Simulation summary

compound & symmetry & case & functional & remark & result \\
\hline
Fe2Ti2O7 & C2/m & - & r²SCAN+U & without LO-TO splitting & ω$_{max}$(Γ) 909 cm-1 \\
Fe$_6$MoTa$_2$ & R-3m & - & r2SCAN meta-GGA & - & theoretical density 10.95 g/cm3; energy relative to the most stable decomposition products 50 meV atom⁻¹; cohesive energy (E$_{coh}$) 5.53 eV atom⁻¹; electronic density of states at the Fermi level N(E$_F$) 0.68 per eV per atom \\
Ni$_2$Zr$_2$Ge & C2/c & - & r2SCAN meta-GGA & - & Zr-site V$_{zz}$ -2.28 ×10²¹ V/m²; asymmetry parameter of the electric field gradient at Zr 0.72; magnitude of the Zr quadrupole coupling constant 9.71 MHz; highest Zr NQR frequency 2.69 MHz; Ni-site V$_{zz}$ -2.57 ×10²¹ V/m²; asymmetry parameter of the electric field gradient at Ni 0.28 \\
Pd$_{1.5}$Ni$_{1.5}$B & Pnma & chemically disordered alloy & r2SCAN meta-GGA & - & average volume per atom 11 A^3/atom \\
BiTeO$_4$ & C2 & T = 300 K & r2SCAN meta-GGA & - & intragranular κ$_{lat}$ along the a axis (grain size 100 nm) 1.3 W/(m·K); b-axis lattice thermal conductivity of a single 100 nm grain 0.78 W/(m·K); lattice thermal conductivity along the c axis within a single 100 nm grain 0.98 W/(m·K) \\
Ni$_{12}$Mn$_3$V & P4/mmm & - & r2SCAN meta-GGA & - & number of 3d electrons per vanadium atom in filled states 3.9; occupied V 3d band center relative to the Fermi level -2.81 eV; number of 3d electrons per manganese atom in filled states 5.7; occupied Mn 3d band center relative to the Fermi level -2.63 eV; number of 3d electrons per nickel atom in filled states 8.8; occupied Ni 3d band center relative to the Fermi level -2.24 eV \\
MgCu$_2$GeSe$_4$ & I-42m & - & HSE06 + SOC & - & intrinsic carrier density at 600 K 2.9e+14 per cm³; intrinsic carrier density at 900 K 2.8e+16 per cm³ \\
Co7Al & Fm-3m & - & r2SCAN meta-GGA & - & magnetic moment per atom 1.5 μB/atom \\
Y$_2$CaS$_4$ & Pnma & (100) slab, terminated by a half layer of S, with a half layer of S, Y, Ca, Y, S, S, S, S, Y, Ca, Y and 2 S beneath, from the bulk band edges & HSE06 hybrid DFT & - & surface ionization energy 6.8 eV \\
C4H6K2MoO11 & P21 & - & r²SCAN+U+rVV10 shifted to the HSE06 gap & - & direct optical absorption onset E$_{onset}$ at 1 μm⁻¹ 4.54 eV; calculated onset–gap separation (E$_{onset}$ − E$_{gap}$) 0.01 eV; direct optical absorption onset E$_{onset}$ at 10 μm⁻¹ 4.56 eV; absorption coefficient at 589 nm from direct transitions 0.00 per μm; η$_{max}$ of an ideal 0.5 μm thick solar cell (direct transitions only) 0.0 % \\
alpha-phosphorus(V) nitride & C2/c & Cu interstitial & r²SCAN with HSE06 band edges & - & zero-phonon line energy E$_{ZPL}$ for capture of an electron by the defect with charge +2 4.83 eV; lattice relaxation energy for electron capture by the +2 charge state 0.69 eV; avg. phonon energy (e⁻ capture at q = +2) 78 meV; classical electron capture barrier for charge state +2 6.20 eV; emission peak energy for radiative electron capture in charge state +2 4.14 eV; emission FWHM at 300 K for electron capture in charge state +2 0.57 eV \\
GdSc$_{0.875}$Ga$_{0.125}$O$_3$ & Pnma & chemically disordered alloy & HSE06 hybrid DFT & - & calculated band gap E$_g$ 6.2 eV \\
Au$_4$Sr$_3$Si$_4$ & Immm & - & r2SCAN meta-GGA & - & compression modulus 79 GPa \\
amorphous Hf93Al7 oxide & - & - & r²SCAN+rVV10 & a learned potential made the glass & density (d) 9.236 g/cm3; Young modulus 156.712 GPa; average coordination number of the cations 6.396; mean nearest-neighbour bond distance 2.098 angstrom; ΔE$_f$ -3.699 eV atom⁻¹ \\
RhRuLa$_4$ & C2/c & - & r2SCAN meta-GGA & - & Drude plasma energy ħΩ_p 2.90 eV; root-mean-square Fermi velocity 3.41 ×10⁵ m/s; ρλ 21.4 ×10⁻¹⁶ Ω m²; smallest intraband plasma frequency 1.96 eV; plasma frequency along the direction where it is highest 3.36 eV; resistivity scaling figure of merit ρλ for the best axis 16.5 ×10⁻¹⁶ Ω m² \\
TiCu6Be6 & Immm & - & r2SCAN meta-GGA & - & avg. Bader charge (Ti) 1.49 e; avg. Bader charge (Cu) -1.61 e; avg. Bader charge (Be) 1.36 e \\
ZrGeO$_4$(112) [I4$_1$/a]/MoTe$_2$(0001) [P6$_3$/mmc] interface & - & - & r²SCAN+rVV10 with HSE06 band edges & - & VBM of ZrGeO$_4$ relative to MoTe$_2$ -3.36 eV; CBM of ZrGeO$_4$ relative to MoTe$_2$ 1.26 eV \\
TaRu(101) [P4/mmm]/KMgF$_3$(100) [Pm-3m] interface & - & - & r²SCAN+rVV10 & this method failed a lab check: work of separation & work of separation W$_{sep}$ 0.92 J m⁻² \\
Ba$_3$Sb$_2$O$_6$ & P-1 & negative charge carriers (e⁻) & HSE06 + SOC & - & thermopower S with 1e+18 carriers/cm³ at 300 K -650 μV K⁻¹; thermopower S with 1e+19 carriers/cm³ at 300 K -452 μV K⁻¹; thermopower S with 1e+20 carriers/cm³ at 300 K -254 μV K⁻¹ \\
Y2ZnSe4 & Fd-3m & (111) surface, ending in half a plane of Y over Zn & r²SCAN+rVV10 & - & surface formation energy 0.7 J m⁻² \\
Rh$_5$W$_3$ & Amm2 & - & DFT (PBEsol) & - & bulk resistivity at room temperature 27 μΩ·cm \\
BaSiP$_2$O$_8$ & C2/m & (100) slab, O-terminated, with O beneath, from the bulk band edges & HSE06 hybrid DFT & - & surface ionization energy 10.1 eV \\
AlFeMn & P4/nmm & (001) slab & r2SCAN meta-GGA & - & surface formation energy 2.0 J m⁻² \\
Mn$_8$CaS$_{16}$ & P-3m1 & - & r²SCAN+rVV10 & - & stiffness matrix element C$_{11}$ 130 GPa; stiffness matrix element C$_{12}$ 33.0 GPa; stiffness matrix element C$_{13}$ 20.8 GPa; stiffness matrix element C$_{33}$ 49.3 GPa; stiffness matrix element C$_{44}$ 16.4 GPa; stiffness matrix element C$_{14}$ -1.0 GPa \\